Simulation summary

Y2SiTe (R-3m) was studied in r2SCAN+rVV10, where its theoretical band gap equals 0.00 eV.

α-Se2Br2 was studied in r2SCAN+rVV10, where its distance to the next valence band equals 0.00 eV.

monoclinic VO(AsO4) (Cc) was studied in r²SCAN, where its electron mass (along b) equals 2.2 m_e, its electron mass (along a) equals 4.1 m_e and its electron mass (normal to the ab plane) equals 6.0 m_e.

C2/m Ga2O3(100) with a P4/mmm BaNb7O9(001) overlayer was studied in r2SCAN+rVV10 with HSE06 band edges (remark: this method failed a lab check: a barrier's change between two metals on one substrate), where its electron barrier equals 0.11 eV and its hole barrier equals 4.06 eV.

Tl2CdPuSe4 (P2/m) was studied in r2SCAN+rVV10, where its energy above hull equals 31 meV/atom, its cohesive energy equals 3.52 eV/atom and its density equals 8.09 g/cm³.

Sulfur at the oxygen position in coesite (SiO2) (Wyckoff site 8f, x = 0.21, y = 0.46, z = 0.98) was studied in r2SCAN with HSE06 band edges (remark: further charges may be stable), where its unpaired electrons (charge +2) equals 0.00, its unpaired electrons (charge +1) equals 1 and its unpaired electrons (charge 0) equals 0.00.

orthorhombic Tm6Co2Ga (Immm) was studied in r²SCAN, where its nearest neighbours (Co–Co) equals 2.20 Å, its nearest neighbours (Tm–Co) equals 2.65 Å and its nearest neighbours (Tm–Ga) equals 2.95 Å.

rhombohedral BiAsTeSe2 (R3m) was studied in r2SCAN+rVV10, where its nearest neighbours (As–Te) equals 2.81 Å, its nearest neighbours (Bi–Se) equals 2.85 Å and its nearest neighbours (As–Se) equals 2.89 Å.